First-principles data

Q: What does r2SCAN+rVV10 give for the NiSi(011)/hexagonal BN(0001) interface (remark: this method failed a lab check: work of separation)?
A: The interfacial work of separation is 0.37 J/m².

Task: estimate the r2SCAN+rVV10 result for the CaS(100)/CuInSe2(101) interface, coincidence cell 2.
Answer: interfacial work of separation 0.363 J/m², minimum interfacial distance 2.22 Å and interfacial dipole energy -0.787 eV

Q: What does r2SCAN+rVV10 give for the Cr2AlC(0001)/KF(100) interface (remark: this method failed a lab check: work of separation)?
A: The interfacial work of separation is 0.40 J/m².

Q: What does r2SCAN+rVV10 give for the rhombohedral Al2O3(01-12)/Si2N2O(110) interface?
A: The interfacial work of separation is 3.16 J/m², the minimum interfacial distance is 1.68 Å and the interfacial dipole energy is -0.824 eV.

Task: estimate the r2SCAN+rVV10 result for the Ca-terminated orthorhombic perovskite-structured CaZrO3(010)/Pd(001) interface (remark: this method failed a lab check: a work of adhesion's change between two substrates).
Answer: interfacial work of separation 1.28 J/m², work of adhesion (capped at twice the metal surface energy) 1.28 J/m² and contact angle θ 113 degrees

Task: estimate the r2SCAN+rVV10 result for the Cs2PtCl6(111)/HfS2(0001) interface.
Answer: interfacial work of separation 0.256 J/m², minimum interfacial distance 3.69 Å and interfacial dipole energy -0.153 eV

Task: estimate the r2SCAN+rVV10 result for C2/m Ga4GeO8(001) on F-43m ScNiSb(110).
Answer: interfacial work of separation 2.32 J/m², minimum interfacial distance 1.94 Å and interfacial dipole energy 1.45 eV

Task: estimate the r2SCAN+rVV10 result for the Ti(10-10)/AlNbO4(20-1) interface (remark: this method failed a lab check: work of separation).
Answer: interfacial work of separation 2.93 J/m²

Q: What does r2SCAN+rVV10 give for Ag(001) on Mo-ended SrMoO3(001) (cubic perovskite structure)?
A: The interfacial work of separation is 1.23 J/m², the work of adhesion (capped at twice the metal surface energy) is 1.23 J/m², the contact angle θ is 93 degrees and the metal–substrate distance is 2.55 Å.

Task: estimate the r2SCAN+rVV10 result for the V3Ge(100)/Mo3Ga(100) interface.
Answer: interfacial work of separation 6.05 J/m², minimum interfacial distance 2.36 Å and CPD 0.21 eV

Q: What does r2SCAN+rVV10 give for Pm-3m RuAl(100) on P63/mmc InGaO3(11-20) (remark: this method failed a lab check: work of separation)?
A: The interfacial work of separation is 2.73 J/m².

Q: What does r2SCAN+rVV10 give for Fm-3m Rh(110) on F-43m InSb(110) (remark: this method failed a lab check: work of separation)?
A: The interfacial work of separation is 3.09 J/m².

Task: estimate the r2SCAN+rVV10 result for the matlockite-structured LaOBr(001)/Ir(001) interface (remark: this method failed a lab check: a work of adhesion's change between two substrates).
Answer: interfacial work of separation 0.720 J/m², work of adhesion (capped at twice the metal surface energy) 0.717 J/m² and contact angle θ 143 degrees

Task: estimate the r2SCAN+rVV10 result for the SrMg(110)/TiRu(110) interface.
Answer: interfacial work of separation 2.25 J/m², minimum interfacial distance 2.81 Å and CPD -1.81 eV

Task: estimate the r2SCAN+rVV10 result for the Li(110)/Ta2Si(211) interface, coincidence cell 2.
Answer: interfacial work of separation 2.17 J/m², minimum interfacial distance 2.46 Å and CPD -1.25 eV

Q: What does r2SCAN+rVV10 give for the δ-MoN-structured MoN(10−11)/Os(0001) interface?
A: The interfacial work of separation is 4.66 J/m², the work of adhesion (capped at twice the metal surface energy) is 4.66 J/m², the contact angle θ is 74 degrees and the metal–substrate distance is 1.94 Å.

Q: What does r2SCAN+rVV10 give for F-43m BeTe(110) on P63mc GaN(11-20)?
A: The interfacial work of separation is 1.16 J/m², the minimum interfacial distance is 1.57 Å and the interfacial dipole energy is 0.417 eV.

Task: estimate the r2SCAN+rVV10 result for the rhombohedral oxyfluoride-structured YOF(0001)/V(110) interface (remark: this method failed a lab check: a work of adhesion's change between two substrates).
Answer: interfacial work of separation 0.700 J/m², work of adhesion (capped at twice the metal surface energy) 0.703 J/m² and contact angle θ 139 degrees

Task: estimate the r2SCAN+rVV10 result for the RbNdO2(10-14)/TiO2(110) [P4_2/mnm] interface.
Answer: interfacial work of separation 1.21 J/m², minimum interfacial distance 1.75 Å and interfacial dipole energy -2.92 eV

Task: estimate the r2SCAN+rVV10 result for the NiAl(110)/MgCN2(11-20) interface (remark: this method failed a lab check: work of separation).
Answer: interfacial work of separation 0.66 J/m²

Task: estimate the r2SCAN+rVV10 result for the Ni2B(101)/Ca3AsN(100) interface (remark: this method failed a lab check: work of separation).
Answer: interfacial work of separation 2.09 J/m²

Q: What does r2SCAN+rVV10 give for the M′-fergusonite-structured YTaO4(−111)/Ru(0001) interface (remark: this method failed a lab check: a work of adhesion's change between two substrates)?
A: The interfacial work of separation is 1.25 J/m², the work of adhesion (capped at twice the metal surface energy) is 1.25 J/m² and the contact angle θ is 128 degrees.

Q: What does r2SCAN+rVV10 give for the Na(110)/FeNi(100) interface?
A: The interfacial work of separation is 1.65 J/m², the minimum interfacial distance is 2.80 Å and the CPD is -1.51 eV.

Task: estimate the r2SCAN+rVV10 result for the AlInAs2(001) [zincblende (100)]/cubic ZnS(100) interface.
Answer: interfacial work of separation 0.608 J/m², minimum interfacial distance 2.43 Å and interfacial dipole energy -0.275 eV